Simulation summary

Ca2AsCl (space group R-3m) by r2SCAN+rVV10 -> magnetic moment per formula unit 0.00 μB
Na2FeO3 (space group C2/m) by r2SCAN -> magnetic moment per formula unit 0.00 μB
Li4ZnGe2Te3S4 (space group Cc) by r2SCAN+rVV10 -> magnetic moment per formula unit 0.00 μB
TaWMoCo5 (space group Amm2) by optB88-vdW (remark: another spin order may be lower) -> magnetic moment per formula unit 0.88 μB
ZrNb (space group P4/nmm) by r2SCAN -> magnetic moment per formula unit 0.00 μB
SrRuS2 (strontium ruthenium sulfide) (space group R-3m) by r2SCAN -> magnetic moment per formula unit 0.00 μB
NiCoMnF6 (nickel cobalt manganese fluoride) (space group P42nm) by r2SCAN+U -> magnetic moment per formula unit 0.00 μB
Na9Ba4O (sodium barium oxide) (space group R3) by PBEsol -> magnetic moment per formula unit 0.00 μB
Sr4TiRu3O12 (space group P21/c) by r2SCAN -> magnetic moment per formula unit 6.0 μB
MnFeNi6 intermetallic (space group P4/mmm) by WC -> magnetic moment per formula unit 9.55 μB
Cs2LiBiO4 (cesium lithium bismuth oxide) (space group Cmc21) by r2SCAN -> magnetic moment per formula unit 0.00 μB
U3Hf2ZrN6 (uranium hafnium zirconium nitride) (space group C2/m) by r2SCAN -> magnetic moment per formula unit 6.46 μB
Sb2Se2S (space group Pnma) by HSE06+D3 -> magnetic moment per formula unit 0.00 μB
MgMn5O8 (magnesium manganese oxide) (space group C2) by r2SCAN (remark: another spin order may be lower) -> magnetic moment per formula unit 5.00 μB
rhombohedral bismuth iron oxide by PBEsol (remark: not the ground state) -> magnetic moment per formula unit 3.73 μB
Cs2TiBr6 (space group Fm-3m) by r2SCAN -> magnetic moment per formula unit 0.00 μB
LiHgNpCl6 (space group P312) by r2SCAN+rVV10 -> magnetic moment per formula unit 0.00 μB
Ti2Ni2InSb (space group P-4m2) by r2SCAN -> magnetic moment per formula unit 0.00 μB
Na2In3ZrTe6 (sodium indium zirconium telluride) (space group R-3m) by r2SCAN+rVV10 (remark: the magnetic order is undecided) -> magnetic moment per formula unit 0.89 μB
TaPt27Au17B6 (tantalum platinum gold boride) (space group P3m1) by LDA -> magnetic moment per formula unit 0.00 μB
LiMgPtSi (lithium magnesium platinum silicide) (space group F-43m) by r2SCAN -> magnetic moment per formula unit 0.00 μB
MnCoPtNi (space group Pmmm) by WC (remark: another spin order may be lower) -> magnetic moment per formula unit 5.67 μB
Cu4MnSe4 (space group I-42m) by r2SCAN -> magnetic moment per formula unit 3.13 μB
NbMn2Co4Si (niobium manganese cobalt silicide) (space group P4/mmm) by r2SCAN -> magnetic moment per formula unit 10.98 μB
potassium tetrahydridoborate (space group P63mc) by PBE -> magnetic moment per formula unit 0.00 μB
rock-salt strontium monoxide (space group Fm-3m) by r2SCAN+rVV10 -> magnetic moment per formula unit 0.00 μB
CoAg2AuIn2 intermetallic (space group P3m1) by r2SCAN (remark: another spin order may be lower) -> magnetic moment per formula unit 1.85 μB
NbNi4Pb intermetallic (space group P4/nmm) by r2SCAN -> magnetic moment per formula unit 0.00 μB
Ta2VPt3 intermetallic (space group Pmma) by r2SCAN -> magnetic moment per formula unit 0.00 μB
Pr2Ni2I (praseodymium nickel iodide) (space group P63/mmc) by r2SCAN (remark: 4f moments left out; the magnetic order is undecided) -> magnetic moment per formula unit 0.5 μB
Y17Ir6AsO36 (space group P1) by r2SCANh -> magnetic moment per formula unit 0.00 μB
Ni4Ga5 intermetallic (space group C2/m) by r2SCAN -> magnetic moment per formula unit 0.00 μB